Calculated properties

Formula & Space group & Theory & Result \\
\hline
AsCoO$_{4}$Rb & R$\bar{3}$ & r²SCAN+U & T$_{MFA}$ 36 K; Weiss constant θ 29 K; magnon energy bandwidth 12 meV; highest magnon speed 1.2 km s⁻¹ \\
CrFFeO$_{4}$ & C2/c & r2SCAN & T$_{MFA}$ 367 K; Weiss constant θ -380 K; magnon energy bandwidth 42 meV; highest magnon speed 23 km s⁻¹ \\
Cr$_{4}$Se$_{8}$Si & F$\bar{4}$3m & r2SCAN & T$_{MFA}$ 276 K; Weiss constant θ 225 K; magnon energy bandwidth 67 meV; highest magnon speed 3.5 km s⁻¹ \\
Cl$_{6}$CuFeRb$_{2}$ & Fm$\bar{3}$m & r²SCAN+U & T$_{MFA}$ 112 K; Weiss constant θ -336 K; magnon energy bandwidth 23 meV; highest magnon speed 17 km s⁻¹ \\
Pd$_{2}$RuTi$_{3}$ & P4/mmm & r2SCAN & T$_{MFA}$ 277 K; magnon energy bandwidth 376 meV \\
Ru$_{5}$TaV$_{4}$ & P4/mmm & r2SCAN & T$_{MFA}$ 184 K; Weiss constant θ 180 K \\
Cs$_{2}$O$_{12}$Pa$_{3}$U & R$\bar{3}$m & r2SCAN & T$_{MFA}$ 39 K; Weiss constant θ 38 K; magnon energy bandwidth 388 meV \\
AuBaGdSSe$_{2}$ & Cmcm & r²SCAN+rVV10 & T$_{MFA}$ 1.7 K; Weiss constant θ -2.7 K \\